Crystal  Symmetry  Functional  Formation enthalpy [eV/atom]
LiVS2  P31m  r²SCAN+rVV10  -1.38